Calculated properties

NaFeP2O6F2 in P21/c, monoclinic was studied in r2SCAN+U, where its elastic constant (C11) equals 151 GPa, its elastic constant (C12) equals 28.8 GPa, its elastic constant (C13) equals 33.5 GPa, its elastic constant (C22) equals 58.8 GPa, its elastic constant (C23) equals 31.8 GPa and its elastic constant (C33) equals 172 GPa.
Within Meep, on r2SCAN, K2NiF4-type Ba2RuO4 in I4/mmm is found to have a wire-grid transmittance at 248 nm of 66 %.
elemental bismuth in Pmmn, orthorhombic was studied in r2SCAN+rVV10, where its permittivity at 633 nm (ε1) equals -35 and its permittivity at 633 nm (ε2) equals 30.
Within r2SCAN meta-GGA, MgSb4O8 in P-1, triclinic is found to have a lowest optical phonon at the zone centre (negative if imaginary) of -165.9 cm⁻¹.
TiAlH6 in R-3, rhombohedral (fixed CrAlH6 cell) was studied in HSE03 (remark: doubtful: the run may have ended in a false, metastable or unconverged electronic or spin state), where its density of states within about 0.2 eV of the Fermi level equals 0.285 states/eV per atom.
CaMo2O4 in I-4m2, tetragonal was studied in r2SCAN meta-GGA, where its largest atomic moment equals 1.04 μB and its magnetisation equals 0.00 T.
The (010) surface of In2B2PAs3 in Cm (9.3 Å film) was studied in PET-OMat-S (machine-learned potential), where its surface energy equals 0.22 J/m2.
Ti4Ir3 in P-1, triclinic was studied in r2SCAN meta-GGA, where its nearest neighbours (Ti–Ir) equals 2.60 Å and its nearest neighbours (Ti–Ti) equals 2.67 Å.
CoRuAlSi in Pmmm, orthorhombic was studied in r2SCAN meta-GGA, where its states at the Fermi level equals 0.22 per eV per atom.
Hf2TiInC in P4/mmm, tetragonal was studied in rev-vdW-DF2 (remark: doubtful: it includes the strain energy of another functional's geometry), where its formation energy equals -0.56 eV/atom.
Within r2SCAN meta-GGA, GaAlB3N5 in R3m (-0.75% biaxial strain in the (0001) plane) is found to have a static dielectric constant of 9.5.
Sr3In2Ga9 in Immm, orthorhombic was studied in r2SCAN meta-GGA, where its permittivity at 633 nm (ε1) equals -3.6 and its permittivity at 633 nm (ε2) equals 27.
Ca8Sn2Bi in C2/m, monoclinic was studied in r2SCAN meta-GGA, where its states at the Fermi level per eV per atom of its element (Ca 3d) equals 0.33, its states at the Fermi level per eV per atom of its element (Sn 5s) equals 0.007, its states at the Fermi level per eV per atom of its element (Sn 5p) equals 0.058, its states at the Fermi level per eV per atom of its element (Bi 6s) equals 0.005 and its states at the Fermi level per eV per atom of its element (Bi 6p) equals 0.067.
Within r2SCAN meta-GGA, strontium disulfide in I4/mcm, tetragonal is found to have a highest phonon frequency of 485 cm-1, a mean phonon frequency of 188 cm-1, a Debye temperature of the mean phonon frequency of 360 K, a widest phonon gap of 220 cm-1, a zero point energy of 34.9 meV/atom and an isochoric specific heat at 298 K of 0.453 J/(g K).
S vacancy in Mg2Zn3SeS4 in I-4m2 (site 4f at 0 0.5 0.05) was studied in r2SCAN with HSE06 band edges (remark: further charges may be stable), where its emission width at 300 K (electron capture at charge +1) equals 0.60 eV.
Ca2MgBi2 in P21/c was studied in r2SCAN+rVV10, where its elastic constant (C11) equals 61.9 GPa, its elastic constant (C12) equals 28.0 GPa, its elastic constant (C13) equals 13.4 GPa, its elastic constant (C22) equals 61.9 GPa, its elastic constant (C23) equals 22.9 GPa and its elastic constant (C33) equals 68.7 GPa.
A N vacancy in YWN3 in P21/m, monoclinic (position 2e, fractional coordinates 0.56, 0.25, 0.66, with the crystal's decomposition phases as atomic reservoirs) was studied in r2SCAN with HSE06 band edges (remark: further charges may be stable), where its formation energy with Fermi level at valence band top (charge +3) equals -2.98 eV, its formation energy with Fermi level at valence band top (charge +2) equals -1.50 eV and its formation energy with Fermi level at valence band top (charge +1) equals 0.09 eV.
Within PET-OMat-S (machine-learned potential), Na2HgSnCl6 in R3, rhombohedral is found to have a lowest optical phonon at the zone centre (negative if imaginary) of 46.49 cm⁻¹.
Li replacing Mg in Mg2Al2Se5 in P-3m1, trigonal was studied in r2SCAN+rVV10 with HSE06 band edges (remark: further charges may be stable), where its transition level above valence band (0/-1) equals 0.56 eV and its transition level below conduction band (0/-1) equals 1.57 eV.
In6P5Sb in P3m1, trigonal was studied in TPSS, where its volume equals 27.8 Å³/atom.
Hf2TiNi4Si4 in Immm was studied in r2SCAN meta-GGA, where its elastic constant (C11) equals 343 GPa, its elastic constant (C12) equals 123 GPa, its elastic constant (C13) equals 105 GPa, its elastic constant (C22) equals 308 GPa, its elastic constant (C23) equals 99.7 GPa and its elastic constant (C33) equals 374 GPa.
Pm-3m VRh3(100) on Fm-3m CaO(100) was studied in r2SCAN+rVV10 with HSE06 band edges (remark: this method failed a lab check: a barrier's change between two metals on one substrate), where its electron barrier equals 1.59 eV and its hole barrier equals 3.72 eV.
Within HSE06 hybrid DFT, Pb replacing Sb (6-fold site) in LaSb5O12 in R-3m, rhombohedral (1/10 substitution) (remark: doubtful: it includes the strain energy of another functional's geometry) is found to have a substitution energy of 4.85 eV.
Within HSE06 hybrid DFT, PbBiO(AsO4) in C2/m, monoclinic is found to have a theoretical least direct gap of 3.79 eV, a theoretical band gap with spin-orbit coupling of 3.53 eV and a theoretical least direct gap with spin-orbit coupling of 3.56 eV.